| formula | space group | case | functional | result | expt. |
|---|---|---|---|---|---|
| SrThP2S8 | P42/mbc | - | r2SCAN+rVV10 shifted to the HSE06 gap | onset of direct absorption at 1 per μm 3.66 eV; calculated onset above band gap 0.30 eV; onset of direct absorption at 10 per μm 4.26 eV; direct absorption at 589 nm 0.00 per μm; efficiency of an ideal solar cell 0.5 μm thick by direct absorption 0.8 % | - |
| P6₃/mmc GaSe(0001) on a R3̄m Sb₂Te₃(0001) substrate | - | - | r2SCAN+rVV10 | work of separation 0.22 J/m²; shortest distance across 3.72 Å; interface dipole -0.05 eV | - |
| Ag₂BaSe₃SnTe | P1, No. 1 | - | r2SCAN+rVV10 | energy above hull 27 meV/atom; cohesive energy 3.63 eV/atom; density 5.96 g/cm³; formation energy with spin-orbit coupling -0.793 eV/atom | - |
| CsBiSSe | R3m | +1.6% biaxial strain in the (0001) plane | PET-OMat-S (machine-learned potential) | energy relative to the unstrained cell 2.985 meV/atom; mean in-plane stress, positive in tension 0.893 GPa | - |
| CdCl₅LiTl₂ | Cmc2₁, No. 36 | - | r2SCAN+rVV10 | mean Bader basin volume (Li) 3.6 Å³; mean Bader basin volume (Tl) 29.7 Å³; mean Bader basin volume (Cd) 16.1 Å³; mean Bader basin volume (Cl) 30.8 Å³ | - |
| CrSi₂ | Fddd, No. 70 | - | r2SCAN+rVV10 | energy of formation -0.24 eV/atom | CrSi2 (P6222): formation enthalpy = -77.4 kJ/mol (298.15 K) |
| C₃H₅AuClN | P2₁/m, No. 11 | 2 GPa | HSE06+BSE | binding energy of the lowest direct exciton 1.445 eV; energy of the lowest bright exciton 3.141 eV; refractive index at 589 nm with excitons 2.009 | - |
| V2Ga5 on 6H-SiC(000-1) | - | - | r2SCAN | interface energy 1.72 J/m² | - |